DFT results

Within r2SCAN, Y$_2$SiO$_4$S (Pbcm, orthorhombic) (T = 600 K) is found to have a lattice thermal conductivity (a) of 1.8 W/(m K), a lattice thermal conductivity (b) of 2.9 W/(m K) and a lattice thermal conductivity (c) of 1.9 W/(m K).

The (110) surface of Ba2SrZn (P4mm) (8.5 Å film) was studied in MACE-MPA-0 (machine-learned potential), where its surface energy equals 0.32 J/m².